Computed values

Formula & Space group & Case & Method & Remark & Workfunction [eV] & measured \\
\hline
InSb & - & slab model of the (100) surface, thickness: approx. 12 Å & rev-vdW-DF2 & - & 4.6 & - \\
(101)-oriented CoNiSi4 surface & P4/mmm & 9.3 Å thick film & DFT (LDA) & - & 5.1 & - \\
(110)-oriented L10 NiZn surface & - & 5.8 Å thick film & DFT-PBE & - & 4.5 & - \\
(010)-oriented AuCuSn2 surface & Imm2 & 5.2 Å thick film & PBE+D3(BJ) & - & 4.4 & - \\
(110)-oriented TiNbCN surface & P4/mmm & 6.5 Å thick film & DFT-PBE & - & 3.1 & - \\
(010)-oriented MnFeCo2 surface & Immm & 8.1 Å thick film & DFT-PBEsol & - & 4.8 & - \\
(011)-oriented B19 MoIr surface & Pmma & - & DFT-r2SCAN & - & 4.6 & - \\
BaSrGa3Al & P3m1 & (11-20) surface, 4.4 Å film & DFT (LDA) & - & 2.7 & - \\
(11-20)-oriented TiS surface & P-6m2 & 9.8 Å thick film & DFT-PBE & - & 3.6 & - \\
MnFeSSe & - & atomically thin sheet & DFT (LDA) & doubtful & 4.7 & - \\
Ca4P2O & I4/mmm & (100) surface, 6.8 Å film & r2SCAN+rVV10 & - & 3.2 & - \\
osbornite (TiN) & - & (001) slab, 6.3 Å thick film & DFT-PBEsol & - & 3.0 & TiN (Fm-3m): work function 3.74 eV (approximate value) \\